{"formula": "Fe₆GeTl", "sg": "P4/mmm, tetragonal", "xc": "DFT-LDA", "remark": "another spin order may be lower", "magnetic moment [μB per formula unit]": 13.49}